Simulation summary

crystal	space group	theory	net magnetic moment per formula unit [μB]
Cs3AgCl4	I-43m, cubic	r2SCAN	0.00
La16RhSi11	P-4, tetragonal	r2SCAN	0.00